{"formula": "Sr2Pt2Bi", "sg": "C2/c", "xc": "r²SCAN+rVV10", "E_above_hull [meV per atom]": 89, "E_coh per atom [eV per atom]": 4.62, "N(EF) [per eV per atom]": 0.48, "γ_bare [mJ/(mol K²)]": 5.70, "ρ [g/cm^3]": 10.15, "formation energy per atom including spin-orbit coupling [eV per atom]": -0.825}
{"formula": "Li2UTa3N6", "sg": "C2/m", "xc": "DFT (r2SCAN)", "E_above_hull [meV per atom]": 34, "E_coh per atom [eV per atom]": 6.46, "N(EF) [per eV per atom]": 0.35, "γ_bare [mJ/(mol K²)]": 10.0, "ρ [g/cm^3]": 11.09, "formation energy per atom including spin-orbit coupling [eV per atom]": -1.369}